* HoScGa (space group Pnma): r2SCAN volume of the unit cell 282.1 Å³, number of formula units Z 4
* Cs2PbSnI6 (space group P4/m): PBEsol volume of the unit cell (Z = 1) 463.0 Å³, volume per atom 46.30 Å³